1. orthorhombic barium erbium cobalt oxide (BaEr2CoO5) in Immm, orthorhombic: HSE06 hybrid DFT (remark: 4f levels left out) theoretical band gap 3.22 eV
2. trigonal rubidium cadmium zinc fluoride (Rb3CdZn2F9) in P-3m1, trigonal: r2SCAN meta-GGA volume 14.8 Å³/atom
3. orthorhombic lead zirconium fluoride (PbZrF6) in Cmme, orthorhombic: r2SCAN meta-GGA volume 14.1 Å³/atom
4. tetragonal HfZrGe2O8 in I-4m2, tetragonal: GGA-PBEsol volume 11.7 Å³/atom